Calculated properties

When LiBiSe2 in I41/amd is calculated with r2SCAN with spin-orbit coupling, the inversion energy by r2SCAN (negative if inverted) is 0.31 eV.